Simulation summary

When TiLi2Se3 [C2/m] is calculated with r2SCAN+rVV10, the unit cell volume is 451.4 Å³ and the number of formula units Z is 4. We ran HSE06 on Sc5C3N [P63mc] and found that its unit cell volume is 279.1 Å³ and its number of formula units Z is 2. We ran r2SCAN on NbNa2IO7 [Imma] and found that its unit cell volume is 561.0 Å³ and its number of atoms in the cell is 44. When SnIrSe4 [P-1] is calculated with HSE06+D3(BJ), the unit cell volume (Z = 1) is 130.1 Å³. We ran r2SCAN on perovskite sodium magnesium hydride and found that its unit cell volume is 219.6 Å³ and its number of formula units Z is 4. We ran r2SCAN on FeCo3 [Imma] and found that its unit cell volume (16 atoms) is 178.9 Å³ and its volume per atom is 11.18 Å³. When face-centered cubic palladium is calculated with GFN1-xTB (tight binding), the unit cell volume (4 atoms) is 63.26 Å³ and the volume per atom is 15.81 Å³. When AlFeLa2O6 [R-3] is calculated with r2SCAN+U, the unit cell volume (hexagonal axes) is 347.1 Å³ and the number of atoms in the cell is 30. When CaF2-type nickel disilicide is calculated with GFN1-xTB (tight binding), the unit cell volume (12 atoms) is 179.7 Å³ and the volume per atom is 14.97 Å³. When SbSO [I4/mmm] is calculated with SevenNet-0 (machine-learned potential), the unit cell volume (12 atoms) is 211.8 Å³ and the volume per atom is 17.65 Å³. We ran PBE0 on WScGdO6 [Pna21] and found that its unit cell volume (Z = 4) is 443.5 Å³. When InSrBa2O [P4/mmm] is calculated with MACE-MPA-0 (machine-learned potential), the unit cell volume (Z = 1) is 161.4 Å³. When ordered In0.25Al0.75As0.75Sb0.25 [P3m1] is calculated with r2SCAN, the unit cell volume (8 atoms) is 206.6 Å³ and the volume per atom is 25.83 Å³. When Rh2IrP3I5Cl [Cm] is calculated with HSE06+D3(BJ), the unit cell volume is 565.4 Å³ and the number of formula units Z is 2. We ran r2SCANh on Ag7Cd16InGa8S32 [Cm] and found that its unit cell volume (Z = 2) is 3026 Å³ and its volume per atom is 23.64 Å³. We ran PET-MAD-S 1.6 (machine-learned potential) on V5S4 [I4/m] and found that its unit cell volume (Z = 2) is 252.9 Å³. We ran MACE-MPA-0 (machine-learned potential) on HfLuNO2 [I212121] and found that its unit cell volume (20 atoms) is 258.6 Å³ and its volume per atom is 12.93 Å³. We ran LDA on ZnBi2 [I4/mmm] and found that its unit cell volume (6 atoms) is 149.7 Å³. We ran HSE06 on OsCa3LiO6 [R-3c] and found that its unit cell volume (hexagonal axes) is 797.9 Å³, its number of atoms in the cell is 66 and its volume per atom is 12.09 Å³. When tetragonal scheelite BVO is calculated with PBE+U, the unit cell volume is 316.1 Å³ and the number of formula units Z is 4. We ran PET-OMat-S (machine-learned potential) on GaPtNb6 [Pm-3] and found that its unit cell volume is 140.6 Å³ and its number of formula units Z is 1. When CaRe2O8 [P-3m1] is calculated with r2SCAN+rVV10, the unit cell volume (Z = 1) is 169.8 Å³. When hexagonal rhenium diboride is calculated with vdW-DF2, the unit cell volume is 57.54 Å³, the number of atoms in the cell is 6 and the volume per atom is 9.590 Å³. When SnHf3O8 [Pmm2] is calculated with PET-OMAD-S (machine-learned potential), the unit cell volume (12 atoms) is 132.8 Å³ and the volume per atom is 11.07 Å³.